Crystal  Space group  Method  net magnetization [Bohr magnetons per atom]  measured
B2 FeCo  Pm-3m  WC  2.24  saturation moment per atom 2.35 μB (CuZn type, 0 K, ordered state)
ordered Mg<sub>0.5</sub>Hg<sub>0.5</sub>O  R-3m  r²SCAN+rVV10  0.00  -
Zn<sub>2</sub>SeBr<sub>2</sub>  I-4m2  HSE06+D3  0.00  -
IrNiCa<sub>2</sub>O<sub>6</sub>  C2/m  r²SCAN  0.00  -
In<sub>2</sub>P<sub>2</sub>S<sub>6</sub>  R3  r²SCAN+rVV10  0.00  -
SnEu<sub>2</sub>Sb<sub>2</sub>H<sub>2</sub>  P-4m2  PBE  1.94  -
KCO<sub>3</sub> (potassium peroxodicarbonate)  C2/c  PBEsol  0.00  -
Mg2PdAg  Fm-3m  PBE  0.00  -
CrNaF<sub>3</sub>  C2/c  r²SCAN+rVV10  0.00  -
Pa2CN2  P-3m1  r²SCAN  0.00  -
Ag<sub>3</sub>PdY<sub>4</sub>  Im-3m  r²SCAN  0.00  -
orthorhombic SnCl2  Pnma  r²SCAN  0.00  -
GaNiMg<sub>2</sub>  Fm-3m  PBEsol  0.00  -
naumannite (disilver selenide)  -  r²SCAN  0.00  -
HgPbO<sub>2</sub>  R-3m  r²SCAN  0.00  -
antiperovskite silver sulfobromide  -  r²SCAN+rVV10  0.00  -
Zr<sub>5</sub>F<sub>16</sub>  P4/nnc  HSE06  0.00  -
MoCl<sub>5</sub> (molybdenum(V) chloride)  C2/m  PBE  0.17  -
TlRuAc<sub>2</sub>  P4/mmm  r²SCAN+rVV10  0.00  -
ZrTe<sub>3</sub> (zirconium tritelluride)  P2<sub>1</sub>/m  r²SCAN+rVV10  0.00  -
SnLaSbO₆  P312  r²SCAN  0.00  -
ScTe  P4/nmm  r²SCAN+rVV10  0.00  -
BiBr2Cl  C2/m  r²SCAN+D4  0.00  -
CoKO<sub>3</sub>  P6<sub>3</sub>/mmc  r²SCAN  0.40  -
VS (vanadium(II) sulfide)  Pnma  PBEsol  0.00  -
Ni<sub>12</sub>Li<sub>2</sub>P<sub>7</sub>  P-6  r²SCAN  0.00  -
NiRb<sub>2</sub>P<sub>2</sub>  I4/mmm  r²SCAN  0.00  -
TaTiSr<sub>2</sub>O<sub>5</sub>S  P4mm  r²SCAN  0.00  -
PtAsP  P2<sub>1</sub>3  r²SCAN  0.00  -
Ti<sub>2</sub>N<sub>2</sub>IBr  P2/c  r²SCAN+rVV10  0.00  -
Sc<sub>2</sub>(SO<sub>4</sub>)<sub>3</sub> (scandium sulphate)  R-3c  r²SCAN+rVV10  0.00  -
CrHfSi  Pnma  PBE  0.00  -